[DFT (PBEsol)] CaAgBi in Cmc21, No. 36: unit cell volume (Z = 4) = 307.6 Å³, volume per atom = 25.64 Å³
[r2SCAN meta-GGA] harmunite (monocalcium ferrite): unit cell volume = 295.7 Å³, number of formula units Z = 4, volume per atom = 10.56 Å³
[r2SCAN meta-GGA] SiSn in P3m1: unit cell volume = 163.2 Å³, number of atoms in the cell = 6
[r2SCAN meta-GGA] CuSeO4·H2O in P-1, No. 2: volume of the conventional unit cell = 193.1 Å³, number of atoms in the cell = 18, volume per atom = 10.73 Å³
[MS1] BaSr3Mg2Sb4 in Cm: volume of the unit cell (20 atoms) = 720.0 Å³
[PET-MAD-S 1.6 (machine-learned potential)] ordered Ga1.5Al0.5NAs in Cmm2, No. 35: conventional cell volume (16 atoms) = 260.7 Å³
[PET-OMat-S (machine-learned potential)] HfBrCl in P4/nmm: cell volume (6 atoms) = 135.6 Å³, volume per atom = 22.59 Å³
[r²SCAN+rVV10] V2NbWTe8 in Pmm2, No. 25: cell volume (12 atoms) = 315.0 Å³